compound, space group, method, conventional cell volume (12 atoms) [Å³], volume per atom [Å³]
Hf3TiSe8, "P1, No. 1", GGA-PBEsol, 258.0, 21.50